Simulation summary

GdNpPO (Pmc21) was studied in DFT-r2SCAN, where its energy above hull equals 277 meV/atom, its cohesive energy equals 5.72 eV/atom, its density equals 7.80 g/cm³ and its formation energy with spin-orbit coupling equals -2.027 eV/atom.
Within DFT-r2SCAN, Zn2SiS4 (I-42m) (remark: signs depend on the cell's orientation) is found to have a second-harmonic coefficient (d14) of 11.6 pm/V.
Within r2SCAN+rVV10, TlCoS4 (P-1) is found to have an energy above hull of 95 meV/atom, a cohesive energy of 3.55 eV/atom, a density of 4.82 g/cm³ and a formation energy with spin-orbit coupling of -0.250 eV/atom.
Within optB88-vdW, Ta3S2 (I4/mmm) is found to have a density of states within about 0.2 eV of the Fermi level of 0.433 states/eV per atom.
Within DFT-PBEsol, Li2In (I4/mmm) is found to have a resistivity at 300 K of 12.3 μΩ cm.
Within r2SCAN+rVV10, C14H14N12O6Zn (P-1) is found to have an elastic constant (C44) of 13.8 GPa, an elastic constant (C55) of 14.1 GPa, an elastic constant (C66) of 5.3 GPa, an elastic constant (C14) of 5.9 GPa, an elastic constant (C15) of 4.4 GPa and an elastic constant (C16) of -0.5 GPa.
Within DFT-r2SCAN, ZrZnSb2 (P4/mmm) is found to have a volume of 21.9 Å³/atom.
Within r2SCAN and r2SCAN+rVV10, ZnGa2TeSe3 (P1) (remark: signs depend on the cell's orientation) is found to have a Pockels coefficient (r21) of -0.13 pm/V, a Pockels coefficient (r13) of -0.10 pm/V, a Pockels coefficient (r62) of -0.05 pm/V, a Pockels coefficient (r12) of -0.02 pm/V, a Pockels coefficient (r61) of 0.00 pm/V and a Pockels coefficient (r22) of 0.00 pm/V.
Within DFT-r2SCAN, the (100) surface of GeSe2S (P21/c) is found to have a surface ionization energy of 5.95 eV.
Ni2NbIn (Fm-3m) was studied in DFT-r2SCAN, where its nearest neighbours (Ni–In) equals 2.66 Å and its nearest neighbours (Ni–Nb) equals 2.66 Å.
HfNbNi6 (P-6m2) was studied in DFT-r2SCAN, where its colour CIELAB (L*) equals 84, its colour CIELAB (a*) equals -2, its colour CIELAB (b*) equals 0.00 and its colour CIELAB (C*) equals 2.
Within SevenNet-0 (machine-learned potential), NpF3 (P63/mmc) is found to have an elastic constant C44 of 19.05 GPa and a Poisson's ratio (Hill average) of 0.424.
Hf4GePN2 (P-6m2) was studied in DFT-r2SCAN, where its wavelength (dip in reflectance) equals 440 nm and its reflectance (dip in reflectance) equals 50 %.
Cr4B (Cmcm) was studied in DFT-r2SCAN, where its formation energy equals -0.15 eV/atom.
Within r2SCAN+U, TlMgUBr6 (P-31c) is found to have an electron mass (in the ab plane) of 1.1 m_e and an electron mass (along c) of 3.1 m_e.
C14H10N2O4PtS4 (P-1) was studied in r2SCAN+rVV10, where its calculated band gap equals 0.92 eV.